First-principles data

- Cs5GeO3(NH)(NH2) in P1, gap: HSE06, wavelength: 589, thickness: 500: r²SCAN with independent particles and HSE06's gap, at 589 nm refractive index at 589 nm, if that lies below the direct gap 1.82, birefringence at 589 nm, if that lies below the direct gap 0.048